r2SCAN meta-GGA predicts that Zr$_{9}$Ni$_{2}$P$_{4}$ in #127 has an upper limit of the phonon spectrum of 351 cm⁻¹, a centroid of the phonon DOS of 197 cm⁻¹, a Θ$_{D}$ from the first moment of the phonon DOS of 378 K, a maximum phonon gap of 62 cm⁻¹, a ZPVE of 36.6 meV per atom and a c$_{V}$(298 K) of 0.324 kJ/(kg K).